Calculated properties

V_Zn in Ba2ZnBi2 (No. 72) was studied in DFT-HSE06, where its acceptor ionization energy (0/-) equals 0.01 eV, its trap depth E_c − E_t (0/-) equals 0.54 eV, its trap level E_t − E_v (-/2-) equals 0.04 eV and its trap depth E_c − E_t (-/2-) equals 0.51 eV. Within r2SCAN+rVV10 with HSE06 band edges, In_Cd in ordered Hg0.75Cd0.25S (No. 121) (remark: Its formation energy is below zero at every Fermi level, so either the crystal takes up this defect in bulk, or a competing phase that would limit it isn't listed) is found to have a trap level E_t − E_v (+/0) of 0.82 eV and a donor ionization energy (+/0) of 0.00 eV. Within DFT-HSE06, Nb on Sn's site next to Zn on Sn's site in rutile SnO2 (P42/mnm) is found to have a trap level E_t − E_v (+/0) of 0.42 eV, a donor ionization energy (+/0) of 2.42 eV, an acceptor ionization energy (0/-) of 0.89 eV and a trap depth E_c − E_t (0/-) of 1.96 eV. Na_Ba in NaBa4Sb3O12 (No. 229) was studied in r2SCAN with HSE06 band edges (remark: further charges may be stable), where its acceptor ionization energy (0/-) equals 0.80 eV and its trap depth E_c − E_t (0/-) equals 2.79 eV. Within r2SCAN with HSE06 band edges, C_P in AlSiP3 (No. 62) (Wyckoff 8d, x = 0.11, y = 0.06, z = 0.61) is found to have an acceptor ionization energy (0/-) of 0.02 eV and a trap depth E_c − E_t (0/-) of 0.85 eV. Within DFT-HSE06, interstitial O in Pr2(HPO3)3·H2O (P21/c) (remark: 4f levels left out) is found to have a trap level E_t − E_v (2+/+) of 0.04 eV, a trap depth E_c − E_t (2+/+) of 7.39 eV, a trap level E_t − E_v (+/0) of 1.11 eV, a donor ionization energy (+/0) of 6.32 eV, an acceptor ionization energy (0/-) of 3.23 eV and a trap depth E_c − E_t (0/-) of 4.20 eV. Within DFT-HSE06, Se on P's site in IrSbP (P21/c) (remark: further charges may be stable) is found to have a trap level E_t − E_v (+/-) of 0.90 eV and a trap depth E_c − E_t (+/-) of 0.56 eV. N on O's site in Mg3ZnO4 (Cmmm) (site 4h at 0.25 0 0.5) was studied in r2SCAN with HSE06 band edges, where its trap level E_t − E_v (+/0) equals 1.42 eV, its donor ionization energy (+/0) equals 3.87 eV, its acceptor ionization energy (0/-) equals 2.20 eV and its trap depth E_c − E_t (0/-) equals 3.09 eV. Si_Hf in SrHfSi3O9 (No. 188) was studied in r2SCAN with HSE06 band edges, where its trap level E_t − E_v (+/0) equals 1.19 eV and its donor ionization energy (+/0) equals 5.36 eV. Within r2SCAN+rVV10 with HSE06 band edges, C on S's site in 2H-WS2 (P63/mmc) (remark: further charges may be stable) is found to have an acceptor ionization energy (0/-) of 0.66 eV and a trap depth E_c − E_t (0/-) of 0.92 eV. Within r2SCAN+rVV10 with HSE06 band edges, Se_Cd in ordered Cd0.25Zn0.75Se (No. 115) is found to have a trap level E_t − E_v (-/2-) of 1.70 eV and a trap depth E_c − E_t (-/2-) of 0.40 eV. Within DD-RSH-CAM, v_Se in ordered ZnTe0.25Se0.75 (No. 160) (3a (0, 0, 0.56)) (remark: further charges may be stable) is found to have a trap level E_t − E_v (2+/0) of 0.83 eV, a trap depth E_c − E_t (2+/0) of 1.18 eV, a trap level E_t − E_v (0/2-) of 1.78 eV and a trap depth E_c − E_t (0/2-) of 0.22 eV.